{"compound": "YB2C", "space_group": "#55", "system": "(100) facet, 6.7-Å-thick slab", "method": "MS-B86bl", "electron work function [eV]": 2.89}
{"compound": "MgMoO4·H2O", "space_group": "#2", "method": "HSE06", "computed min. direct gap [eV]": 5.80, "computed electronic band gap Eg with SOC included [eV]": 5.70}
{"compound": "K2BiRuO6", "space_group": "#225", "system": "lattice fixed to that of K2NbRuO6", "method": "HSE06", "net magnetization [μB/atom]": 0.30}
{"compound": "Y3RhO6", "space_group": "R-3", "method": "r2SCAN", "bulk modulus −V(∂P/∂V) [GPa]": 144}
{"compound": "Ti5GeSb2", "space_group": "#140", "method": "r2SCAN", "Im ε_inter at ħω = 0.5 eV": 56, "Im ε_inter at ħω = 0.75 eV": 46, "Im ε_inter at ħω = 1 eV": 35, "Im ε_inter at ħω = 1.25 eV": 26, "Im ε_inter at ħω = 1.5 eV": 22, "Im ε_inter at ħω = 2 eV": 14}
{"compound": "AgTaO3", "space_group": "#148", "method": "r2SCAN", "electron density-of-states effective mass [m0]": 1.1, "NC (300 K) [cm^-3]": 2.7e+19, "CB1–CB2 separation [eV]": 1.31, "mh [m0]": 2.7, "m*_DOS,h [m0]": 9.9, "effective density of states for holes at T = 300 K [cm^-3]": 7.8e+20}
{"compound": "CaMgMnF6", "space_group": "P-31c", "method": "r2SCAN+U", "mean combined spin moment of each Mn atom and the polarization it induces [μ_B]": 5}
{"compound": "Ca3CuSi3", "space_group": "#12", "method": "r2SCAN", "remark": "metallic, and in good metals electrons carry most of the heat", "bulk-to-shear modulus ratio": 1.29, "P-wave velocity VP [km/s]": 6.23, "shear sound velocity [km/s]": 3.85, "average sound velocity [km/s]": 4.24, "Debye temperature θD [K]": 455, "lower limit of lattice thermal conductivity [W/mK]": 1.0}
{"compound": "F-43m CuI(110) on F-43m InAs(110)", "method": "r2SCAN+rVV10", "remark": "not checked against measurements", "band offset VBM(film) − VBM(substrate) [eV]": 0.39, "band offset CBM(film) − CBM(substrate) [eV]": 1.89}
{"compound": "Hg2TlBr", "space_group": "#63", "method": "r2SCAN+rVV10", "plasma energy [eV]": 2.00, "Fermi velocity vF (rms) [×10⁵ m/s]": 6.76, "electrical resistivity times electron MFP [×10⁻¹⁶ Ω m²]": 88.8, "minimum unscreened plasma frequency [eV]": 0.92, "maximum Drude plasma frequency [eV]": 2.37, "resistivity–mean free path product along the best axis [×10⁻¹⁶ Ω m²]": 65.3}
{"compound": "TiCo3Zn2", "space_group": "#65", "method": "r2SCAN", "net magnetization [μB/atom]": 0.00}
{"compound": "Ca3Zn3Te2O12", "space_group": "#230", "system": "Li(Ca)", "method": "r2SCAN with HSE06 band edges", "remark": "further charges may be stable", "free-to-bound emission linewidth at 300 K (electron capture in charge state 0) [eV]": 0.65}
{"compound": "CsNa2VO4", "space_group": "#121", "method": "r2SCAN", "volume [A^3/atom]": 16.7}
{"compound": "KAgHfTe2Se", "space_group": "#11", "system": "Sr(Ag)", "method": "DD-RSH-CAM", "donor level (+/0) above Ev [eV]": 0.76, "donor ionization energy (+/0) [eV]": 0.03}
{"compound": "SrMgAu2", "space_group": "#123", "method": "HSE06", "computed Eg [eV]": 0.00}
{"compound": "Sc6BBi2", "space_group": "#225", "method": "r2SCAN", "number of electrons in occupied 3d states per Sc atom": 1.9, "DOS-weighted average of E − EF over occupied Sc 3d states [eV]": -1.67, "number of electrons in occupied 2p states per B atom": 2.8, "DOS-weighted average of E − EF over occupied B 2p states [eV]": -2.01, "number of electrons in occupied 6s states per Bi atom": 1.7, "DOS-weighted average of E − EF over occupied Bi 6s states [eV]": -11.77}
{"compound": "ordered Mg0.5Hg0.5Se", "space_group": "#8", "method": "r2SCAN+rVV10", "bulk modulus −V(∂P/∂V) [GPa]": 43.5}
{"compound": "delafossite AgScO2", "space_group": "#166", "system": "V(Ag)", "method": "r2SCAN with HSE06 band edges", "acceptor ionization energy (0/-) [eV]": 0.07, "acceptor level (0/-) below Ec [eV]": 3.44}
{"compound": "Sr2Ir2Ga3", "space_group": "#12", "method": "r2SCAN", "elastic stiffness constant C11 [GPa]": 107, "elastic stiffness constant C12 [GPa]": 53.6, "elastic stiffness constant C13 [GPa]": 44.1, "elastic stiffness constant C22 [GPa]": 147, "elastic stiffness constant C23 [GPa]": 88.9, "elastic stiffness constant C33 [GPa]": 146}
{"compound": "Pd2AuO4", "space_group": "#88", "method": "r2SCAN", "color coordinate L*": 67, "redness (a*)": -1, "colour coordinate b*": 0.00, "chroma C*": 1}
{"compound": "PbO2", "space_group": "#164", "method": "r2SCAN+rVV10", "net magnetization [μB/atom]": 0.00}
{"compound": "SnS", "space_group": "#63", "system": "CB electrons", "method": "r2SCAN + spin-orbit coupling", "remark": "The undoped crystal's own electrons and holes change the coefficient by 10 μV/K or more up to 10¹⁸ per cm³ at 900 K, and the second set's often at heavier doping and lower temperature too. Those values hang on the gap, and on giving electrons and holes the same relaxation time. r2SCAN usually makes a gap too narrow. HSE06 gives these bands a gap of 1.31 eV", "S at carrier concentration 1e+18 cm⁻³ and T = 600 K [uV/K]": -548, "S at carrier concentration 1e+19 cm⁻³ and T = 600 K [uV/K]": -352, "S at carrier concentration 1e+20 cm⁻³ and T = 600 K [uV/K]": -167, "S at carrier concentration 1e+21 cm⁻³ and T = 600 K [uV/K]": -58}
{"compound": "SnGe2O6", "space_group": "Ima2", "system": "on the lattice of SnSi2O6", "method": "HSE06", "remark": "without LO-TO splitting", "highest Γ-point phonon frequency [cm^-1]": 1067}
{"compound": "MgCoGe", "space_group": "#129", "system": "under biaxial strain of +0.75% in the (001) plane", "method": "r2SCAN", "lowest Γ-point phonon frequency excluding acoustic modes (imaginary reported as negative) [cm^-1]": 146.4}